Compound	Symmetry	Case	Method	Median vg (heat carriers, lowest-κ direction) [km/s]	Median lifetime of the phonons responsible for heat conduction along the hardest heat-flow direction [ps]
trigonal PtNa2C2	P-3m1	for T = 300 K	r2SCAN	1.2	17